We ran r2SCAN on CaAl2O4 [P63] and found that its electron Frohlich coupling is 2.70, its electron polaron binding is 163 meV, its electron polaron mass is 0.77 m_e, its hole Frohlich coupling is 7.38 and its mean longitudinal polar phonon is 58 meV.
When CuGaSiSe4 [I-4] is calculated with r2SCAN, the electron Frohlich coupling is 0.327, the electron polaron binding is 10 meV, the electron polaron mass is 0.24 m_e and the mean longitudinal polar phonon is 31 meV.
When Ba3TiS5 [I4/mcm] is calculated with r2SCAN+rVV10 and r2SCAN, the electron Frohlich coupling is 4.11, the electron polaron binding is 107 meV, the electron polaron mass is 5.2 m_e, the hole Frohlich coupling is 2.50, the hole polaron binding is 64 meV and the hole polaron mass is 1.3 m_e.
When Mg3Si9B36C [R3m] is calculated with r2SCAN, the electron Frohlich coupling is 1.05, the electron polaron binding is 22 meV, the electron polaron mass is 0.49 m_e, the hole Frohlich coupling is 1.59, the hole polaron binding is 34 meV and the hole polaron mass is 1.2 m_e.
We ran r2SCAN on double perovskite Ba2InSbO6 and found that its electron Frohlich coupling is 1.32, its electron polaron binding is 75 meV, its electron polaron mass is 0.27 m_e, its hole Frohlich coupling is 3.87, its hole polaron binding is 228 meV and its hole polaron mass is 5.0 m_e.
We ran r2SCAN on K3B6O10Cl [R3m] and found that its electron Frohlich coupling is 3.02, its electron polaron binding is 176 meV, its electron polaron mass is 1.0 m_e, its hole Frohlich coupling is 17.4 and its mean longitudinal polar phonon is 56 meV.
We ran r2SCAN on Nd2AlO3N [I4mm] and found that its electron Frohlich coupling is 1.26, its electron polaron binding is 87 meV, its electron polaron mass is 0.44 m_e, its hole Frohlich coupling is 1.95, its hole polaron binding is 138 meV and its hole polaron mass is 1.2 m_e.
We ran r2SCAN on ordered Ga0.5Al0.5P [P-4m2] and found that its electron Frohlich coupling is 0.300, its electron polaron binding is 16 meV, its electron polaron mass is 0.55 m_e, its hole Frohlich coupling is 0.303, its hole polaron binding is 16 meV and its hole polaron mass is 0.51 m_e.
When BaAgSF [P4/nmm] is calculated with r2SCAN, the electron Frohlich coupling is 2.11, the electron polaron binding is 65 meV, the electron polaron mass is 0.62 m_e, the hole Frohlich coupling is 4.09, the hole polaron binding is 134 meV and the mean longitudinal polar phonon is 30 meV.
We ran r2SCAN on RuSi2 [Cmce] and found that its electron Frohlich coupling is 0.369, its electron polaron binding is 19 meV, its electron polaron mass is 0.72 m_e, its hole Frohlich coupling is 0.189, its hole polaron binding is 9.8 meV and its hole polaron mass is 0.19 m_e.
We ran r2SCAN on ordered Ba0.5Ca1.5Si5O3N6 [P1] and found that its electron Frohlich coupling is 2.95, its electron polaron binding is 184 meV, its hole Frohlich coupling is 5.32, its hole polaron binding is 343 meV and its mean longitudinal polar phonon is 59 meV.
We ran r2SCAN+U on CoAuO2 [R-3m] and found that its electron Frohlich coupling is 0.118, its electron polaron binding is 8.2 meV, its electron polaron mass is 0.81 m_e, its hole Frohlich coupling is 0.126, its hole polaron binding is 8.7 meV and its mean longitudinal polar phonon is 69 meV.
When montebrasite (LiAl(PO4)(OH)) is calculated with r2SCAN, the electron Frohlich coupling is 2.08, the electron polaron binding is 200 meV, the electron polaron mass is 0.77 m_e, the hole Frohlich coupling is 6.29 and the mean longitudinal polar phonon is 94 meV.
We ran r2SCAN+rVV10 and r2SCAN on YSbSe3 [P21/m] and found that its electron Frohlich coupling is 1.17, its electron polaron binding is 29 meV, its electron polaron mass is 0.82 m_e, its hole Frohlich coupling is 1.22, its hole polaron binding is 30 meV and its hole polaron mass is 0.86 m_e.
We ran r2SCAN on Ba2TeO5 [C2] and found that its electron Frohlich coupling is 2.99, its electron polaron binding is 134 meV, its electron polaron mass is 1.1 m_e, its hole Frohlich coupling is 7.86 and its mean longitudinal polar phonon is 43 meV.
We ran r2SCAN on SrSc2O4 [Fd-3m] and found that its electron Frohlich coupling is 2.80, its electron polaron binding is 210 meV, its electron polaron mass is 1.7 m_e, its hole Frohlich coupling is 3.80, its hole polaron binding is 289 meV and its hole polaron mass is 4.1 m_e.
When Y3In3HfSe8 [R-3m] is calculated with r2SCAN+rVV10 and r2SCAN, the electron Frohlich coupling is 1.68, the electron polaron binding is 34 meV, the hole Frohlich coupling is 1.06, the hole polaron binding is 22 meV, the hole polaron mass is 0.29 m_e and the mean longitudinal polar phonon is 21 meV.
When cubic InP [F-43m] is calculated with r2SCAN+rVV10 and r2SCAN, the electron Frohlich coupling is 0.120, the electron polaron binding is 5.1 meV, the electron polaron mass is 0.080 m_e, the hole Frohlich coupling is 0.291, the hole polaron binding is 12 meV and the hole polaron mass is 0.52 m_e.
We ran r2SCAN on ZnMoO4 [C2/m] and found that its electron Frohlich coupling is 5.05, its electron polaron binding is 290 meV and its mean longitudinal polar phonon is 54 meV.
We ran r2SCAN+rVV10 and r2SCAN on PdGeO4 [C2/m] and found that its electron Frohlich coupling is 1.18, its electron polaron binding is 82 meV, its electron polaron mass is 1.5 m_e, its hole Frohlich coupling is 1.54, its hole polaron binding is 110 meV and its hole polaron mass is 3.0 m_e.
When AgZnGaF6 [P-31c] is calculated with r2SCAN, the electron Frohlich coupling is 3.69, the electron polaron binding is 153 meV, the electron polaron mass is 1.1 m_e, the hole Frohlich coupling is 11.9 and the mean longitudinal polar phonon is 39 meV.
We ran r2SCAN on SrGaO(BO3) [Pccn] and found that its electron Frohlich coupling is 2.94, its electron polaron binding is 153 meV, its electron polaron mass is 0.95 m_e, its hole Frohlich coupling is 10.2 and its mean longitudinal polar phonon is 50 meV.
We ran r2SCAN+rVV10 and r2SCAN on Ba2SrIn2As4 [C2/m] and found that its electron Frohlich coupling is 0.710, its electron polaron binding is 14 meV, its electron polaron mass is 0.30 m_e, its hole Frohlich coupling is 1.01, its hole polaron binding is 20 meV and its hole polaron mass is 0.72 m_e.
We ran r2SCAN on I2O5 [P2_1/c] and found that its electron Frohlich coupling is 3.04, its electron polaron binding is 151 meV, its electron polaron mass is 1.7 m_e and its mean longitudinal polar phonon is 48 meV.
We ran r2SCAN on BaLa2Sc2O7 [P42/mnm] and found that its electron Frohlich coupling is 2.99, its electron polaron binding is 207 meV and its mean longitudinal polar phonon is 66 meV.